Compound & Symmetry & System & Functional & Electronic specific heat coefficient [mJ/(mol K²)] \\
\hline
Co2AuSn & P4/mmm & +2% biaxial strain in the (100) plane, other dimensions held & PBEsol+DMFT & 45.56 \\
LaNiSb2 & P4/nmm & +1% biaxial strain in the (110) plane & PBEsol+DMFT & 7.004 \\